Compound	Symmetry	Case	Functional	Remark	Result	observed
Ag2SnTeSe2	Cmc21, no. 36	-	r2SCAN+rVV10	-	formation energy from the elements -0.20 eV per atom	-
3R-zirconium dichloride	R3m, no. 160	-	BLYP	it relaxed far from the starting structure	formation energy from the elements -1.70 eV per atom	ZrCl2 (phase not stated): formation enthalpy -124 kcal/mol
CuPt-ordered InAs0.5P0.5	-	V_As[0], As-rich	r2SCAN+rVV10	-	formation energy before relaxation 2.94 eV	-
Cs2Mg3Te4	Ibam	-	r2SCAN+rVV10	-	shear modulus μ 12 GPa; Young's modulus E 29 GPa	-
LaScO3	P-6m2	on the lattice of LaYO3	PET-MAD-S 1.6 (machine-learned potential)	-	min. optical phonon freq. at Γ (imag. as negative) -127.3 cm^-1	-
Fe3Al	Immm	-	r2SCAN	-	stiffness coefficient c44 13.4 GPa; stiffness coefficient c55 151 GPa; stiffness coefficient c66 141 GPa	-
Pt3Mg	Pm-3m	-	r2SCAN	-	DOS within ~0.4 eV of EF 0.744 states/eV per atom; highest Γ-point phonon frequency of the simulation cell 279.3 cm^-1	-
MoMn2Al5	I4/mmm	-4.5% uniaxial strain along [100], other dimensions held	SCAN+rVV10	-	DOS within ~0.2 eV of EF 0.433 states/eV per atom; spin polarization P close to the Fermi level 16.70 %; largest on-site spin moment 2.652 Bohr magnetons	-
Sr2PtAuN	P4/mmm, no. 123	-	r2SCAN	-	stiffness coefficient c11 112 GPa; stiffness coefficient c12 28.4 GPa; stiffness coefficient c13 45.2 GPa; stiffness coefficient c33 267 GPa; stiffness coefficient c44 25.2 GPa; stiffness coefficient c66 24.9 GPa	-
CaSc2S4	Cmcm	-	r2SCAN	-	stiffness coefficient c11 159 GPa; stiffness coefficient c12 44.9 GPa; stiffness coefficient c13 41.1 GPa; stiffness coefficient c22 128 GPa; stiffness coefficient c23 56.8 GPa; stiffness coefficient c33 128 GPa	-
Ti5SbP2	I4/mcm, no. 140	-	r2SCAN	-	plasma energy 2.26 eV; rms electron group velocity at EF 2.70 ×10⁵ m/s; ρλ 28.0 ×10⁻¹⁶ Ω m²; minimum plasma frequency 1.93 eV; maximum plasma energy ħω_p 2.81 eV; resistivity–mean free path product along the best axis 18.2 ×10⁻¹⁶ Ω m²	-
Ba2Sc2(B2O5)(BO3)2	C2/c, no. 15	at 300 K	r2SCAN	-	size of cubic forces relative to harmonic forces in per cent for classical thermal motion 13	-
Zr2Te	Pnma, no. 62	-	r2SCAN	-	formation energy from the elements -0.74 eV per atom	-
MgPd2PtO6	Cmmm, no. 65	V_Pd	r2SCAN with HSE06 band edges	further charges may be stable	number of unpaired electrons per defect of charge -1 3; number of unpaired electrons per defect of charge -2 2; number of unpaired electrons per defect of charge -3 1; number of unpaired electrons per defect of charge -4 0.00	-
BaRh3Ga2	P6/mmm, no. 191	-	r2SCAN	-	unscreened Drude plasma frequency ħω_p 5.22 eV; minimum principal-axis bare plasma energy ħω_p,min 3.58 eV; energy of the lowest-lying plasmon 11.81 eV; quasi-static Q_LSPR (−ε1/ε2) at 633 nm 0.32; solar absorptance of an opaque sample 39 %; T_vis of a 10 nm film 36 %	-
Pd6PtCu	P4/mmm	-	r2SCAN	-	⟨V_Bader⟩(Pd) 14.8 Å³; ⟨V_Bader⟩(Pt) 16.8 Å³; ⟨V_Bader⟩(Cu) 11.2 Å³	-
ScTiRh4Al2	P4/mmm, no. 123	-	r2SCAN	-	product of resistivity and electron mean free path along the least favourable axis 16.0 ×10⁻¹⁶ Ω m²	-
lautite (CuAsS)	Pnma, no. 62	-	r2SCAN with spin–orbit coupling	The undoped crystal's own electrons and holes change the coefficient by 10 μV/K or more up to 10¹⁹ per cm³ at 300 K, up to 10²⁰ at 600 K and up to 10²⁰ at 900 K, and the second set's often at heavier doping and lower temperature too. Those values, of which some even have their sign reversed, hang on the overlap, and on giving electrons and holes the same relaxation time. r2SCAN can close a real gap. HSE06 gives these bands a gap of 0.57 eV	Sa (undoped, 300 K) -84 uV/K; Sa (undoped, 600 K) 1 uV/K; Sa (undoped, 900 K) 77 uV/K; Seebeck coefficient along b at zero doping and T = 300 K -67 uV/K; Seebeck coefficient along b at zero doping and T = 600 K -118 uV/K; Seebeck coefficient along b at zero doping and T = 900 K -134 uV/K	-
Hf5S8	R-3m, no. 166	-	r2SCAN	-	DOS at the Fermi level 0.31 per eV per atom	-
AgCu3O2	R-3m, no. 166	-	r2SCAN	-	CBM effective mass 1.30 m_0	-
NaAuBaTeSe	P2, no. 3	-2.4% uniaxial strain along [010]	M05-2X	-	calculated bandgap 5.03 eV	-
Mg4ZrNb3N8	R-3m, no. 166	-	r2SCAN	-	ratio of absorption cross-section to particle volume for a small sphere suspended in water at wavelengths of 400 to 700 nm 5.7 μm²/μm³; ratio of absorption cross-section to particle volume for a small sphere suspended in water at wavelengths of 700 to 1350 nm 21 μm²/μm³	-
uranyl metaborate	C2/c, no. 15	-	r2SCAN+rVV10	-	calculated bandgap 2.77 eV	-
barium ditelluride	I4/mcm, no. 140	valence-band holes	r2SCAN with spin–orbit coupling	The undoped crystal's own electrons and holes change the coefficient by 10 μV/K or more up to 10¹⁸ per cm³ at 600 K and up to 10¹⁹ at 900 K, and the second set's often at heavier doping and lower temperature too. Those values hang on the gap, and on giving electrons and holes the same relaxation time. r2SCAN usually makes a gap too narrow. HSE06 gives these bands a gap of 1.06 eV	(PF/τ)_max (300 K) 3.9 ×10¹⁰ W/(m K² s); (PF/τ)_max (600 K) 11 ×10¹⁰ W/(m K² s); (PF/τ)_max (900 K) 21 ×10¹⁰ W/(m K² s)	-